{"compound": "CdGeP2 (cadmium germanium diphosphide)", "space_group": "Cm", "method": "r2SCAN meta-GGA", "remark": "doubtful: it includes the strain energy of another functional's geometry", "relative energy vs. I-42d ordering [meV atom⁻¹]": 166.3}
{"compound": "hcp cobalt metal", "space_group": "P6_3/mmc", "system": "cobalt vacancy migration, path: the easiest", "method": "r²SCAN on a learned potential's paths", "migration barrier E_m [eV]": 0.67}
{"compound": "K3VO4", "space_group": "P213", "method": "r2SCAN meta-GGA", "total magnetic moment per atom [μB/atom]": 0.00}
{"compound": "BiIn3Te4", "space_group": "Immm", "method": "r²SCAN+rVV10", "imaginary part of the interband dielectric function at 3 eV": 15, "imaginary part of the interband dielectric function at 5 eV": 4.7}